First-principles data

Measurements on KTaO3 (Pm-3m) find an electron mass of 0.8 m_e (perovskite, density-of-states, Seebeck coefficient). perovskite potassium tantalate was studied in SCAN, where its electron band mass equals 0.42 mₑ.
Within LDA (VWN), HfNiGe (F-43m) (-3.6% biaxial strain in the (001) plane, other dimensions held) (remark: doubtful) is found to have an electron band mass of 0.62 mₑ.
cubic lithium antimonide was studied in r2SCAN meta-GGA, where its electron band mass equals 0.36 mₑ.
Within mBJ, cristobalite-like boron phosphate (at 3 GPa) is found to have an electron band mass of 0.66 mₑ.